Calculated properties

Within r2SCAN, ScZrP2 (P4/mmm) is found to have a 300 K resistivity of 8-nm-wide square nanowires calculated with the r²SCAN functional of 23.5 uOhm cm. Within r2SCAN, Rh2BaGeAs (I4mm, No. 107) is found to have a 300 K resistivity of 8-nm-wide square nanowires calculated with the r²SCAN functional of 52.4 uOhm cm. Within r2SCAN, AgMg2Li (P4/mmm, No. 123) is found to have a 300 K resistivity of 8-nm-wide square nanowires calculated with the r²SCAN functional of 14.8 uOhm cm. Within r2SCAN, Zn2Cu2NiCa (Amm2, No. 38) is found to have a 300 K resistivity of 8-nm-wide square nanowires calculated with the r²SCAN functional of 13.4 uOhm cm. Within r2SCAN, TiSiS (P4/nmm, No. 129) is found to have a 300 K resistivity of 8-nm-wide square nanowires calculated with the r²SCAN functional of 57.0 uOhm cm. Within r2SCAN, Be2Pt3Ba (P6/mmm, No. 191) is found to have a 300 K resistivity of 8-nm-wide square nanowires calculated with the r²SCAN functional of 8.6 uOhm cm. HfSiSe (P4/nmm) was studied in r2SCAN, where its 300 K resistivity of 8-nm-wide square nanowires calculated with the r²SCAN functional equals 35.8 uOhm cm. Pt2ThKSb2 (P-3m1, No. 164) was studied in r2SCAN, where its 300 K resistivity of 8-nm-wide square nanowires calculated with the r²SCAN functional equals 45.5 uOhm cm. Sc2AsTe (P6_3/mmc, No. 194) was studied in r2SCAN, where its 300 K resistivity of 8-nm-wide square nanowires calculated with the r²SCAN functional equals 30.0 uOhm cm. Within r2SCAN, PdMg (P4/mmm, No. 123) is found to have a 300 K resistivity of 8-nm-wide square nanowires calculated with the r²SCAN functional of 12.2 uOhm cm. ThYSb2 (R-3m, No. 166) was studied in r2SCAN, where its 300 K resistivity of 8-nm-wide square nanowires calculated with the r²SCAN functional equals 45.3 uOhm cm. Within r2SCAN, AlKSi (P4/nmm, No. 129) is found to have a 300 K resistivity of 8-nm-wide square nanowires calculated with the r²SCAN functional of 89.6 uOhm cm. Within r2SCAN, InPd5Se (P4/mmm, No. 123) is found to have a 300 K resistivity of 8-nm-wide square nanowires calculated with the r²SCAN functional of 43.1 uOhm cm. Within r2SCAN, ThCr2Si2-type Co2SrSi2 (I4/mmm, No. 139) is found to have a 300 K resistivity of 8-nm-wide square nanowires calculated with the r²SCAN functional of 24.6 uOhm cm. Pd2Ca2Na (Immm, No. 71) was studied in r2SCAN, where its 300 K resistivity of 8-nm-wide square nanowires calculated with the r²SCAN functional equals 15.1 uOhm cm. Within r2SCAN, Th2PPo (R-3m, No. 166) is found to have a 300 K resistivity of 8-nm-wide square nanowires calculated with the r²SCAN functional of 34.6 uOhm cm.